When interstitial H in RhSF in P3m1 is calculated with DD-RSH-CAM, the (0/+) thermodynamic transition level above the valence band edge is 1.97 eV, the (0/+) thermodynamic transition level below the conduction band edge is 0.41 eV, the (-/0) thermodynamic transition level above the valence band edge is 2.36 eV and the (-/0) thermodynamic transition level below the conduction band edge is 0.02 eV.
We ran r2SCAN with HSE06 band edges on O_F in K2LiGaF6 in Fm-3m and found that its (0/+) thermodynamic transition level above the valence band edge is 1.70 eV, its (0/+) thermodynamic transition level below the conduction band edge is 7.32 eV, its (-/0) thermodynamic transition level above the valence band edge is 4.59 eV and its (-/0) thermodynamic transition level below the conduction band edge is 4.43 eV.